Formula, Symmetry, Functional, Result
cubic HfMo2, "Fd-3m, No. 227", DFT-r2SCAN, unit-cell volume (Z = 8) 430.2 Å³
cubic hafnium silicate, "F-43m, No. 216", DFT-PBE, unit-cell volume (24 atoms) 560.4 Å³